DFT results

rhombohedral CsKTa2S6 (cesium potassium tantalum sulfide) (R3m)
functional: DFT-r2SCAN
E_f: -1.2 eV atom⁻¹